Computed values

Crystal & Symmetry & Functional & Result \\
\hline
intermetallic Ni4RhZn5 & P4/mmm, No. 123 & DFT-r2SCAN & shear modulus 50.4 GPa; Young's modulus (Y) 138 GPa; Poisson ratio 0.37; volumetric mass density 9.26 g/cm3; B 175 GPa; universal anisotropy 16 \\
barium iron rhodium oxide (Ba3FeRhO6) & R-3c, No. 167 & r2SCAN+U & vibrational free energy at 50 K 51 meV per atom; vibrational free energy at 100 K 49 meV per atom; vibrational free energy at 200 K 36 meV per atom; vibrational free energy at 298 K 15 meV per atom; vibrational free energy at 600 K -89 meV per atom; vibrational free energy at 1000 K -285 meV per atom \\